Within r2SCAN, PdPtZnGa in F-43m is found to have an elastic tensor component C11 of 179 GPa, an elastic tensor component C12 of 182 GPa and an elastic tensor component C44 of 74.0 GPa.
Within r²SCAN+rVV10, C10H16N2O8 in P-1 is found to have an elastic tensor component C24 of -0.5 GPa, an elastic tensor component C25 of -0.2 GPa, an elastic tensor component C26 of 1.4 GPa, an elastic tensor component C34 of 0.6 GPa, an elastic tensor component C35 of 2.6 GPa and an elastic tensor component C36 of 3.5 GPa.